Simulation summary

* rhombohedral Ba<sub>3</sub>O<sub>8</sub>Ta<sub>2</sub> (R-3m): HSE06 hybrid DFT unit cell volume (hexagonal axes, Z = 3) 686.8 Å³
* tetragonal SSeZn<sub>2</sub> (P-4m2): DFT (PBE) unit cell volume 87.38 Å³, number of formula units Z 1
* HgCdSTe (R3m): MACE-MPA-0 (machine-learned potential) unit-cell volume (hexagonal axes) 762.1 Å³, number of atoms in the cell 24
* orthorhombic BaMnS<sub>2</sub> (Pnma): r2SCAN meta-GGA volume of the conventional unit cell (Z = 4) 407.0 Å³, volume per atom 25.44 Å³
* monoclinic B<sub>3</sub>Cd<sub>4</sub>GdO<sub>10</sub> (Cm): BLYP volume of the unit cell (Z = 2) 465.5 Å³
* fluorite CaF<sub>2</sub>: SevenNet-0+D3(BJ) (machine-learned potential) cell volume V (Z = 4) 164.1 Å³, volume per atom 13.67 Å³
* In11VW12O48 (Cmmm): r²SCAN+U unit-cell volume (144 atoms) 1729 Å³
* Pb2Hg6Se4Te3S (Fmm2): PET-OMat-S (machine-learned potential) volume of the conventional unit cell (64 atoms) 2232 Å³, volume per atom 34.87 Å³
* monoclinic Ge<sub>3</sub>Se<sub>2</sub>SnTe<sub>2</sub> (Cm): DFT (PBEsol) unit-cell volume 402.2 Å³, number of formula units Z 2, volume per atom 25.14 Å³
* rhombohedral F<sub>6</sub>SnSr (R-3m): DFT (PBEsol) unit cell volume (hexagonal axes) 330.1 Å³, number of atoms in the cell 24
* monoclinic Ag<sub>2</sub>BiO<sub>6</sub>Sn (C2): r2SCAN meta-GGA cell volume 300.8 Å³, number of atoms in the cell 20, volume per atom 15.04 Å³
* Bi6O8S (R-3): r2SCAN meta-GGA cell volume (hexagonal axes) 841.1 Å³, number of atoms in the cell 45
* AuGeSb (P213): r2SCAN meta-GGA volume of the conventional unit cell 266.5 Å³, number of formula units Z 4
* hexagonal Cl<sub>3</sub>La (P6<sub>3</sub>/m): DFT (PBE) cell volume V (Z = 2) 218.8 Å³
* orthorhombic CuGaSeTe (I2<sub>1</sub>2<sub>1</sub>2<sub>1</sub>): TM unit cell volume 384.0 Å³, number of formula units Z 4
* Zr3IrZnNiAl3 (P-6): TPSS unit-cell volume (9 atoms) 151.1 Å³
* monoclinic EuPd<sub>2</sub>Th (P2<sub>1</sub>/m): r2SCAN meta-GGA cell volume V 200.2 Å³, number of atoms in the cell 8, volume per atom 25.03 Å³
* LiF (Fm-3m): PET-OMAD-S (machine-learned potential) unit cell volume (Z = 4) 64.10 Å³
* orthorhombic AgBaGeIn<sub>2</sub> (Imm2): DFT (PBEsol) unit cell volume (Z = 2) 253.3 Å³
* BaPt3Cu2 (P6/mmm): DFT-LDA conventional cell volume (Z = 1) 102.8 Å³, volume per atom 17.13 Å³
* tetragonal C<sub>2</sub>La<sub>3</sub>N<sub>3</sub>Rh<sub>2</sub> (I4/mmm): r2SCAN meta-GGA volume of the unit cell 291.2 Å³, number of formula units Z 2
* monoclinic AcBiO<sub>2</sub>Se (Cm): r2SCAN meta-GGA unit cell volume 214.9 Å³, number of formula units Z 2, volume per atom 21.49 Å³
* MgHgPBr (R3m): PET-OMat-S (machine-learned potential) unit cell volume (hexagonal axes) 355.8 Å³, number of formula units Z 3
* hexagonal As<sub>2</sub>SSc<sub>3</sub> (P6<sub>3</sub>/mmc): DFT (PBEsol) conventional cell volume 230.4 Å³, number of formula units Z 2